First-principles data

Calculations on a Cl-for-O substitution in dimagnesium diborate (space group P-1, no. 2) (site 2i at 0.27 0.72 0.51, in the growth that favours it most) with r²SCAN with HSE06 band edges yield a formation energy with Fermi level in mid gap of 2.48 eV.
Calculations on the (100) surface plane of CuYBaS3 (space group Cmcm, no. 63) (CuYBaS3 termination above CuYBaS3) with r2SCAN meta-GGA yield a surface energy of 0.91 J/m².
Calculations on Li at an interstitial site in Mo2O11P2 (space group Pnma, no. 62) with r²SCAN with HSE06 band edges (remark: further charges may be stable) yield a zero phonon line (hole capture at charge 0) of 3.01 eV, a relaxation energy (hole capture at charge 0) of 0.95 eV, a mean phonon energy (hole capture at charge 0) of 94 meV, a classical barrier to nonradiative capture (hole capture at charge 0) of 1.12 eV, an emission peak if radiative (hole capture at charge 0) of 2.06 eV and an emission width at 300 K (hole capture at charge 0) of 0.72 eV.
Calculations on a S vacancy in AlCuTeS (space group Cc, no. 9) (in the growth that favours it most) with r²SCAN with HSE06 band edges yield a formation energy with Fermi level at valence band top (charge +2) of 1.69 eV, a formation energy with Fermi level at valence band top (charge 0) of 1.94 eV, a formation energy with Fermi level at valence band top (charge -1) of 3.36 eV and a formation energy with Fermi level at valence band top (charge -2) of 5.34 eV.
Calculations on MnNiLiO4 (space group Imma, no. 74) with r²SCAN+U yield an effective density of valence states at 300 K of 7.1e+19 per cm³, a distance to the next valence band of its spin of 0.01 eV and a distance to the valence top of the other spin of 1.28 eV.
With r²SCAN+rVV10 with HSE06 band edges, we obtain for a Ge-for-In substitution in indium monophosphide a transition level above valence band (+1/0) of 1.41 eV and a transition level below conduction band (+1/0) of 0.01 eV.
With r²SCAN+rVV10, we obtain for SbSe (space group Imm2, no. 44) a nearest neighbours (Sb–Se) of 2.66 Å.
With r2SCAN meta-GGA, we obtain for Ag6TcF12 (space group R-3) a plasma frequency of 0.65 eV, a rms Fermi velocity of 0.77 ×10⁵ m/s, a resistivity times mean free path of 94.4 ×10⁻¹⁶ Ω m², a lowest plasma frequency of 0.58 eV, a highest plasma frequency of 0.68 eV and a resistivity times mean free path along best axis of 89.8 ×10⁻¹⁶ Ω m².